Computed values

With r²SCAN with spin–orbit coupling, we obtain for C1 F4 (space group C2/c, No. 15) a r2SCAN+SOC band gap of 10.61 eV.
With r²SCAN with spin–orbit coupling, we obtain for Ga11 N1 O15 (space group P1, No. 1) a r2SCAN+SOC band gap of 2.48 eV.